{"compound": "Co₄P₄SeS₃", "space_group": "R3, #146", "method": "DFT-PBEsol", "static dielectric constant": 27.7}
{"compound": "Li2AlIrO4", "space_group": "P2/m", "system": "+2% biaxial strain in the (100) plane, other dimensions held", "method": "DFT-PBEsol", "static dielectric constant": 26.2}
{"compound": "Ag₂GaBSe₄", "space_group": "I4̄, #82", "method": "DFT-r2SCAN", "static dielectric constant": 10.7}
{"compound": "BeZnSnSiP₄", "space_group": "I4̄, #82", "system": "on the lattice of BeCdSnSiP4", "method": "DFT-r2SCAN", "static dielectric constant": 12.0}
{"compound": "CdLa₂SiO₆", "space_group": "R3̄, #148", "system": "on the lattice of MgLa2SiO6", "method": "DFT-r2SCAN", "static dielectric constant": 19.6}
{"compound": "CsC₃ON₃", "space_group": "P2₁/c, #14", "method": "DFT-r2SCAN", "static dielectric constant": 5.1}
{"compound": "LuWN₃", "space_group": "Ama2, #40", "method": "DFT-r2SCAN", "static dielectric constant": 20.2}
{"compound": "Cs₃K₂AgSb₂", "space_group": "R3̄m, #166", "method": "r2SCAN+D4", "static dielectric constant": 11.8}
{"compound": "Ba₂YGaS₅", "space_group": "Cmc2₁, #36", "method": "r2SCAN and r2SCAN+rVV10", "static dielectric constant": 11.8}
{"compound": "Cu₂ZnSiTe₄", "space_group": "I4̄, #82", "method": "DFT-r2SCAN", "static dielectric constant": 12.5}
{"compound": "Ca₂Mo₃O₈", "space_group": "P6₃mc, #186", "method": "r2SCAN+U and HSE06", "static dielectric constant": 14.1}
{"compound": "alpha-SnS", "method": "RPBE", "static dielectric constant": 17.7, "measured": "static permittivity = 32 (orthorhombic, distorted NaCl)"}
{"compound": "RbKAu4P2", "space_group": "I-4", "method": "DFT-PBEsol", "remark": "doubtful", "static dielectric constant": 20.5}
{"compound": "In₃AlAs₄", "space_group": "P4̄3m, #215", "method": "r2SCAN and r2SCAN+rVV10", "static dielectric constant": 13.6}
{"compound": "Al₂O₃", "space_group": "C2/m, #12", "method": "DFT-r2SCAN", "static dielectric constant": 7.7, "measured": "Al2O3 (phase not stated): static permittivity = 10 (alumina)"}
{"compound": "vacancy-ordered double perovskite Cs₂PtCl₆", "space_group": "Fm3̄m, #225", "method": "r2SCAN and r2SCAN+rVV10", "static dielectric constant": 4.8}
{"compound": "TaVO₄", "space_group": "I4₁md, #109", "method": "PBEsol+U", "static dielectric constant": 41.8}
{"compound": "RbK2LaBr6", "space_group": "R3", "method": "DFT-r2SCAN", "static dielectric constant": 5.2}
{"compound": "ScTaO₄", "space_group": "C2/c, #15", "method": "DFT-PBEsol", "static dielectric constant": 28.5}
{"compound": "Ga2Te5", "space_group": "I4/m", "method": "DFT-r2SCAN", "static dielectric constant": 21.6}
{"compound": "Zn₄B₂S₆O₂₅", "space_group": "P3̄, #147", "method": "DFT-r2SCAN", "static dielectric constant": 7.3}
{"compound": "lithium formate monohydrate (CH₃LiO₃)", "method": "r2SCAN and r2SCAN+rVV10", "static dielectric constant": 3.9}
{"compound": "AgBSe₂", "space_group": "P1̄, #2", "method": "r2SCAN and r2SCAN+rVV10", "static dielectric constant": 7.8}
{"compound": "Co(CH₄N₂S)₂(SCN)₂", "space_group": "P1̄, #2", "method": "r2SCAN+rVV10 and HSE06", "static dielectric constant": 6.0}